DFT results

Calculations on SrNi2B2C (No. 139) with r²SCAN yield a cell volume (Z = 2) of 138.6 Å³ and a volume per atom of 11.55 Å³. With r2SCAN+rVV10, we obtain for LiPb2Br5 (Pbam) a cell volume V (Z = 2) of 451.7 Å³. Calculations on MoVSi2 (No. 10) with r²SCAN yield a cell volume of 54.08 Å³ and a number of formula units Z of 1. Calculations on wurtzite MgTe with WC yield a unit-cell volume of 133.4 Å³ and a number of atoms in the cell of 4. Calculations on Co2Cu2Ag3Al (P4mm) with MACE-MPA-0 (machine-learned potential) yield a cell volume V of 112.9 Å³ and a number of atoms in the cell of 8. With SOGGA, we obtain for KRbLaYTe4 (P2/m) a volume of the conventional unit cell (Z = 1) of 293.2 Å³ and a volume per atom of 36.66 Å³. Calculations on Te (No. 152) with HSE06 yield a unit cell volume of 108.8 Å³ and a number of atoms in the cell of 3. With PBE+D3(BJ), we obtain for TaWSe4 (No. 164) a conventional cell volume of 247.0 Å³ and a number of formula units Z of 2. With r2SCAN+SOC, we obtain for NbWB2 (No. 26) a unit cell volume of 86.73 Å³, a number of formula units Z of 2 and a volume per atom of 10.84 Å³. Calculations on Cu4GeO4 (No. 137) with r2SCAN+U yield a volume of the unit cell (Z = 2) of 291.8 Å³ and a volume per atom of 16.21 Å³. Calculations on tetragonal CsAuI3 (No. 139) with PBE yield a volume of the unit cell of 896.8 Å³ and a number of atoms in the cell of 20. Calculations on CrIr2Sn (No. 225) with r²SCAN yield a cell volume V of 248.9 Å³ and a number of formula units Z of 4. With r²SCAN, we obtain for zinc-blende GaP (F-43m) a unit-cell volume (Z = 4) of 162.0 Å³. Calculations on MoRu7 (Cmm2) with r2SCAN+SOC yield a unit cell volume of 219.9 Å³, a number of formula units Z of 2 and a volume per atom of 13.74 Å³. With PBEsol, we obtain for Hf4Cr3C2N5 (No. 160) a unit cell volume (hexagonal axes, 42 atoms) of 430.6 Å³. Calculations on magnetite (Fe3O4) (No. 227) with revPBE+D3 (remark: D3 may have made this false) yield a unit cell volume (56 atoms) of 583.5 Å³. Calculations on In3B3As2Sb4 (P3m1) with PBEsol yield a conventional cell volume (Z = 1) of 270.8 Å³ and a volume per atom of 22.57 Å³. With PET-MAD-S 1.6 (machine-learned potential), we obtain for ZnPtSb (No. 216) a cell volume V of 236.5 Å³ and a number of formula units Z of 4. Calculations on Cr2N (No. 162) with revPBE yield a unit cell volume of 90.36 Å³ and a number of atoms in the cell of 9. Calculations on Y6Rh2Sn (No. 71) with r²SCAN yield a unit cell volume of 949.0 Å³ and a number of formula units Z of 4. Calculations on SnGe3 (No. 160) with PET-OMAD-S (machine-learned potential) yield a conventional cell volume (hexagonal axes) of 616.0 Å³ and a number of formula units Z of 6. With PBEsol, we obtain for Ti2HfCN2 (P3m1) a conventional cell volume of 61.56 Å³ and a number of formula units Z of 1. Calculations on zincblende BP with PBE yield a cell volume of 94.03 Å³, a number of formula units Z of 4 and a volume per atom of 11.75 Å³. With r²SCAN, we obtain for MnHg7O2 (No. 12) a cell volume V (Z = 2) of 410.2 Å³.